Task: estimate the r²SCAN result for Bi6AmO12 [R-3].
Answer: volume of the conventional unit cell (hexagonal axes, 57 atoms) 914.3 Å³

Task: estimate the PBEsol result for SrAl2SnSi [I4mm, No. 107].
Answer: volume of the conventional unit cell 228.1 Å³ and number of atoms in the cell 10

Q: What does r²SCAN give for Sr3LaAg4 [R-3m, No. 166]?
A: The volume of the conventional unit cell (hexagonal axes, 24 atoms) is 695.9 Å³ and the volume per atom is 29.00 Å³.

Q: What does HSE06 give for RuP [Immm]?
A: The volume of the conventional unit cell (8 atoms) is 106.5 Å³ and the volume per atom is 13.32 Å³.

Q: What does MACE-MPA-0 (machine-learned potential) give for Ba2HgAl2O6 [R-3m, No. 166]?
A: The volume of the conventional unit cell (hexagonal axes, 33 atoms) is 576.0 Å³ and the volume per atom is 17.46 Å³.

Task: estimate the PBEsol result for Mg2Pb2SnS5 [R3m].
Answer: volume of the conventional unit cell (hexagonal axes, 30 atoms) 661.5 Å³ and volume per atom 22.05 Å³

Q: What does r²SCAN give for chalcopyrite AgGaSe2 [I-42d]?
A: The volume of the conventional unit cell (Z = 4) is 399.1 Å³ and the volume per atom is 24.94 Å³.

Task: estimate the r²SCAN+rVV10 result for MnPt2 [Immm, No. 71] (remark: not the ground state).
Answer: volume of the conventional unit cell 89.17 Å³ and number of atoms in the cell 6

Task: estimate the PBEsol result for Zn2ScAl3O8 [R-3m, No. 166].
Answer: volume of the conventional unit cell (hexagonal axes, Z = 3) 421.2 Å³

Task: estimate the PBE result for Ca3TiCAs2 [P-6m2].
Answer: volume of the conventional unit cell 161.7 Å³, number of atoms in the cell 7 and volume per atom 23.10 Å³

Q: What does PBEsol give for WP2 [C2/m, No. 12]?
A: The volume of the conventional unit cell is 173.0 Å³, the number of formula units Z is 4 and the volume per atom is 14.42 Å³.

Q: What does HSE06 give for BaSiF6 [R-3m]?
A: The volume of the conventional unit cell (hexagonal axes) is 319.9 Å³, the number of formula units Z is 3 and the volume per atom is 13.33 Å³.